Computed values

1. ordered In1.5Ga0.5O3 (R-3, No. 148), Mg-for-In substitution: r2SCAN with HSE06 band edges (remark: further charges may be stable) unpaired-spin count for q = +2 1, unpaired-spin count for q = 0 1, unpaired-spin count for q = -1 0.00
2. Al2TeSe2 (I41md), Se on Te's site: r2SCAN+rVV10 with HSE06 band edges unpaired-spin count for q = +1 1, unpaired-spin count for q = 0 0.00, unpaired-spin count for q = -2 0.00
3. Zn2TiO4 (P4322), Ti on Zn's site, site 4a at 0 0.24 0: r2SCAN with HSE06 band edges (remark: further charges may be stable) unpaired-spin count for q = +2 0.00, unpaired-spin count for q = +1 1
4. r-BS, As-for-S substitution: r2SCAN+rVV10 with HSE06 band edges (remark: further charges may be stable) unpaired-spin count for q = 0 1, unpaired-spin count for q = -1 0.00
5. NbScO4 (Pnc2, No. 30), Zr-for-Sc substitution: r2SCAN with HSE06 band edges (remark: further charges may be stable) unpaired-spin count for q = +1 0.00, unpaired-spin count for q = 0 1
6. HP3-SiS2, O-for-S substitution: r2SCAN with HSE06 band edges unpaired-spin count for q = +1 1, unpaired-spin count for q = 0 0.00, unpaired-spin count for q = -2 0.00
7. PdLaSbO6 (P312, No. 149), Sb vacancy: r2SCAN with HSE06 band edges unpaired-spin count for q = +2 1, unpaired-spin count for q = 0 1, unpaired-spin count for q = -1 2, unpaired-spin count for q = -2 1, unpaired-spin count for q = -3 0.00
8. BiO4I (Pca21, No. 29), O self-interstitial: r2SCAN+rVV10 with HSE06 band edges unpaired-spin count for q = +2 0.00, unpaired-spin count for q = +1 1, unpaired-spin count for q = 0 0.00, unpaired-spin count for q = -2 0.00
9. wolframite TaInO4 (P2/c, No. 13), N-for-O substitution, at (x, y, z) = (0.29, 0.4, 0.06), Wyckoff 4g: r2SCAN with HSE06 band edges unpaired-spin count for q = +2 1, unpaired-spin count for q = +1 0.00, unpaired-spin count for q = 0 1, unpaired-spin count for q = -1 0.00
10. ordered W0.5Mo0.5Se2 (P-6m2, No. 187), Mo vacancy: r2SCAN+rVV10 with HSE06 band edges unpaired-spin count for q = +1 3, unpaired-spin count for q = -1 3
11. SnS2O6 (P21/c, No. 14), N-for-O substitution, Wyck. 4e, frac. coords [0.37, 0.65, 0.58]: r2SCAN with HSE06 band edges unpaired-spin count for q = +1 0.00, unpaired-spin count for q = 0 1, unpaired-spin count for q = -1 0.00
12. Zr3La4O12 (P1, No. 1), Nb-for-Zr substitution, site 1a: 0.72 0.41 0.88: r2SCAN with HSE06 band edges unpaired-spin count for q = +1 0.00, unpaired-spin count for q = 0 1